Within GGA-PBEsol, intermetallic UZnGa in P6<sub>3</sub>/mmc, hexagonal (remark: another spin order may be lower) is found to have a M<sub>tot</sub> of 2.28 μB per formula unit. Within r²SCAN, intermetallic Pd<sub>3</sub>Au<sub>2</sub> in P2<sub>1</sub>/m, monoclinic is found to have a magnetic moment of 0.39 μB per formula unit. Within r2SCAN+D3(BJ), intermetallic Ti<sub>3</sub>Pd<sub>4</sub>In<sub>2</sub> in P-3m1, trigonal (remark: another spin order may be lower) is found to have a magnetic moment per formula unit of 1.92 μB. Within GGA-PBE, the gadolinium scandium sulfide GdScS<sub>3</sub> in Pnma, orthorhombic (remark: in its own antiferromagnetic order) is found to have a net magnetisation per formula unit of 0.00 Bohr magnetons. the manganese ruthenium arsenide MnRuAs in P6<sub>3</sub>/mmc, hexagonal was studied in r²SCAN, where its magnetic moment per formula unit equals 3.53 μB. the titanium vanadium selenide Ti<sub>4</sub>VSe<sub>8</sub> in C2/m, monoclinic was studied in HSE (remark: other calculations of this phase find no net moment), where its total spin moment equals 2.47 μB per formula unit. AcRu2 in P63/mmc was studied in GGA-PBE, where its magnetic moment per formula unit equals 0.00 μB. HgBaGeTe<sub>4</sub> in I-4, tetragonal was studied in r2SCAN+rVV10, where its total magnetic moment equals 0.00 μB/formula unit.